[DFT (LDA)] Bi2S3 (R-3m): unit cell volume (hexagonal axes, 15 atoms) = 370.6 Å³
[DFT-PBEsol] CsLiTlBi (R3m): volume of the conventional unit cell (hexagonal axes) = 433.9 Å³, number of atoms in the cell = 12
[DFT-r2SCAN] MgCd3O4 (P3m1): unit cell volume = 122.7 Å³, number of formula units Z = 1
[DFT-r2SCAN] HfZr2Ru3 (P4/mmm): volume of the unit cell = 103.0 Å³, number of atoms in the cell = 6, volume per atom = 17.16 Å³
[DFT-r2SCAN] La9Co2N9 (I4/mmm): cell volume (Z = 2) = 722.0 Å³
[HSEsol] FeS (P63/mmc): cell volume V (4 atoms) = 50.25 Å³
[DFT-PBEsol] Ni4Co3In3 (P2/m): unit cell volume (Z = 1) = 144.9 Å³
[AM05] BaPbTi2O6 (P4/mmm): cell volume V = 124.3 Å³, number of formula units Z = 1